r2SCAN gives Ca2GaSn2 in P4/mbm a field gradient Vzz (Ca) of 1.50 ×10²¹ V/m², a field gradient's asymmetry (Ca) of 0.54, a quadrupole coupling size (Ca) of 1.48 MHz, a highest NQR line (Ca) of 0.308 MHz, a field gradient Vzz (Ga) of -0.98 ×10²¹ V/m² and a field gradient's asymmetry (Ga) of 0.00.